First-principles data

* iron beryllium boride (FeBe<sub>3</sub>B<sub>2</sub>) [No. 44]: DFT (r2SCAN) cell volume V 82.08 Å³, number of atoms in the cell 12, volume per atom 6.840 Å³
* HfPbSi2CGe3 [Cm]: MACE-MPA-0 (machine-learned potential) unit cell volume 329.6 Å³, number of atoms in the cell 16
* cadmium indium tin oxide (CdIn<sub>2</sub>SnO<sub>4</sub>) [No. 164]: r2SCAN+rVV10 unit cell volume (8 atoms) 134.0 Å³, volume per atom 16.75 Å³
* magnesium zinc oxide (Mg<sub>6</sub>ZnO<sub>7</sub>) [No. 71]: DFT-PBEsol unit-cell volume 262.9 Å³, number of atoms in the cell 28
* Ga4AlP5 [I-4m2]: DFT-PBE cell volume 416.7 Å³, number of atoms in the cell 20
* Sr3Al2Bi4 [C2/c]: DFT-PBE unit-cell volume (36 atoms) 1277 Å³
* Co-Ni-Pd compound CoNi<sub>3</sub>Pd<sub>2</sub> [No. 10]: SevenNet-l3i5 (machine-learned potential) volume of the conventional unit cell 75.25 Å³, number of formula units Z 1
* magnesium lutetium carbide (MgLu<sub>3</sub>C) [No. 221]: DFT (r2SCAN) cell volume (Z = 1) 113.1 Å³, volume per atom 22.62 Å³
* lanthanum gold arsenide (LaAu<sub>3</sub>As<sub>2</sub>) [No. 12]: DFT-PBEsol conventional cell volume 499.4 Å³, number of formula units Z 4, volume per atom 20.81 Å³
* Fe-Rh-Ni compound Fe<sub>2</sub>RhNi<sub>5</sub> [No. 47]: DFT-PBE unit cell volume (Z = 1) 93.09 Å³
* barium iron chloride (Ba<sub>2</sub>FeCl<sub>6</sub>) [No. 225]: DFT-PBE cell volume 930.6 Å³, number of atoms in the cell 36
* VTlH [P21/m]: DFT (r2SCAN) unit cell volume 736.3 Å³, number of atoms in the cell 48
* TlHgOF [No. 11]: r2SCAN+rVV10 volume of the conventional unit cell (Z = 2) 149.6 Å³
* calcium boride (CaB<sub>6</sub>) [No. 221]: PET-OMat-S+D3(BJ) (machine-learned potential) cell volume (Z = 1) 69.51 Å³, volume per atom 9.930 Å³
* potassium lithium thorium phosphide (K<sub>3</sub>Li<sub>2</sub>Th<sub>3</sub>P<sub>4</sub>) [No. 164]: r2SCAN+rVV10 volume of the unit cell 357.5 Å³, number of atoms in the cell 12
* lithium germanide (Li<sub>3</sub>Ge) [No. 225]: SevenNet-l3i5 (machine-learned potential) unit cell volume (16 atoms) 240.8 Å³
* gallium ruthenium oxide (Ga<sub>5</sub>RuO<sub>4</sub>) [No. 12]: DFT (r2SCAN) unit-cell volume (160 atoms) 1939 Å³
* magnesium gallium fluoride (MgGaF<sub>3</sub>) [No. 221]: DFT (r2SCAN) volume of the conventional unit cell 63.10 Å³, number of atoms in the cell 5
* potassium calcium titanium selenide (K<sub>2</sub>CaTiSe<sub>4</sub>) [No. 10]: DFT-PBEsol conventional cell volume 208.3 Å³, number of atoms in the cell 8, volume per atom 26.03 Å³
* YP [I4/mmm]: DFT-PBEsol unit-cell volume 87.94 Å³, number of atoms in the cell 4, volume per atom 21.98 Å³
* rock salt NaCl [No. 225]: DFT-PBEsol conventional cell volume 175.8 Å³, number of atoms in the cell 8
* NaIn<sub>3</sub>P<sub>2</sub>Te<sub>2</sub> [No. 115]: hybrid DFT (HSE06) conventional cell volume (8 atoms) 250.8 Å³
* W-Fe compound WFe<sub>3</sub> [No. 221]: EAM (force field) volume of the conventional unit cell (4 atoms) 48.77 Å³
* Cd6S5Se [R3m]: DFT (r2SCAN) volume of the unit cell (hexagonal axes) 936.4 Å³, number of formula units Z 3
* Cu2CdSnSe2S2 [C2]: hybrid DFT (HSE06) unit cell volume 369.9 Å³, number of atoms in the cell 16
* ordered Ga<sub>0.5</sub>Al<sub>0.5</sub>BSb<sub>2</sub> [No. 25]: optPBE-vdW conventional cell volume (8 atoms) 194.2 Å³, volume per atom 24.27 Å³
* ordered Ba<sub>0.5</sub>Sr<sub>0.5</sub>Pb<sub>3</sub> [No. 225]: DFT-PBEsol cell volume 988.5 Å³, number of atoms in the cell 32
* Ba<sub>2</sub>LuAsO<sub>6</sub> [No. 225]: DFT (r2SCAN) unit-cell volume (40 atoms) 538.0 Å³
* Mn-Ni-Sn compound MnNiSn [No. 216]: SevenNet-0 (machine-learned potential) unit cell volume (12 atoms) 204.7 Å³, volume per atom 17.06 Å³
* Sr2GeN2 [Cmce]: PET-OMAD-S (machine-learned potential) unit cell volume (Z = 8) 730.5 Å³
* rock-salt YBi [Fm-3m]: DFT-PBE unit cell volume (8 atoms) 253.8 Å³, volume per atom 31.72 Å³
* iron copper palladium nitride (Fe<sub>5</sub>CuPd<sub>2</sub>N<sub>2</sub>) [No. 139]: DFT-PBE volume of the conventional unit cell 231.2 Å³, number of formula units Z 2